DFT results

With r²SCAN+D3(BJ), we obtain for C4H4TlI3N2 [P-1] a cell volume (Z = 2) of 580.8 Å³.

Calculations on LuZnGe [P6_3/mmc] with optB86b-vdW yield a cell volume of 112.6 Å³ and a number of formula units Z of 2.

With GFN1-xTB (tight binding), we obtain for Co3NiSi8 [Pm-3m] a cell volume (12 atoms) of 166.8 Å³.

Calculations on In2Al3Sb5 [Imm2] with PET-MAD-S 1.6 (machine-learned potential) yield a cell volume of 631.2 Å³ and a number of atoms in the cell of 20.

With PBEsol, we obtain for low cristobalite (SiO2) a cell volume (Z = 4) of 179.3 Å³.

With OFR2, we obtain for PtCo3Al4 [Im-3m] a cell volume of 194.3 Å³ and a number of formula units Z of 2.

Calculations on Fr3NiCl5 [C2/m] with r²SCAN+U yield a cell volume (Z = 4) of 1296 Å³.

Calculations on Ba2GdInSe5 [Cmc2_1] with vdW-DF3-opt2 yield a cell volume (36 atoms) of 1066 Å³ and a volume per atom of 29.61 Å³.

With WC, we obtain for CsICl2 [P6_3/mmc] a cell volume of 406.1 Å³ and a number of formula units Z of 2.

With r2SCAN, we obtain for YbNiIn5 [P4/mmm] a cell volume of 155.0 Å³, a number of formula units Z of 1 and a volume per atom of 22.15 Å³.

Calculations on MgNi2O4 [Cmcm] with r2SCAN yield a cell volume (Z = 4) of 246.4 Å³ and a volume per atom of 8.800 Å³.

With r2SCAN, we obtain for Ta10Nb2Ru3 [Cm] a cell volume of 507.9 Å³ and a number of atoms in the cell of 30.

With PET-OMat-S (machine-learned potential), we obtain for Ti2TaNiPd2Ge3 [Amm2] a cell volume (Z = 2) of 275.6 Å³ and a volume per atom of 15.31 Å³.

With r2SCAN, we obtain for TmPtGa [Pnma] a cell volume of 224.9 Å³ and a number of atoms in the cell of 12.

With PBEsol, we obtain for TiS2 [Pbcn] a cell volume (Z = 4) of 218.8 Å³.

Calculations on C14H22Cl2Cu2N4O2 [P-1] with r²SCAN+D3(BJ) yield a cell volume of 427.1 Å³ and a number of formula units Z of 1.

Calculations on VMoCr2C2 [Pm] with HSE03 yield a cell volume (6 atoms) of 62.35 Å³ and a volume per atom of 10.39 Å³.

Calculations on CsKCd2OSe2 [Cm] with HSE06 yield a cell volume (Z = 2) of 397.5 Å³.

With r2SCAN, we obtain for Cu2V2O7 [Fdd2] a cell volume of 1124 Å³ and a number of atoms in the cell of 88.

Calculations on In3SnBi [C2/m] with PBEsol yield a cell volume (20 atoms) of 542.0 Å³.

With PBE, we obtain for Sr2RuTiO6 [P4/mmm] a cell volume (10 atoms) of 122.8 Å³ and a volume per atom of 12.28 Å³.

With r2SCAN, we obtain for LaZn4Ga3 [P4/mmm] a cell volume of 148.1 Å³ and a number of atoms in the cell of 8.

Calculations on Cd2ZnPSCl [Cc] with r2SCAN yield a cell volume of 600.5 Å³, a number of formula units Z of 4 and a volume per atom of 25.02 Å³.

With PET-MAD-S 1.6 (machine-learned potential), we obtain for HfTaIr6 [Fm-3m] a cell volume of 482.2 Å³ and a number of formula units Z of 4.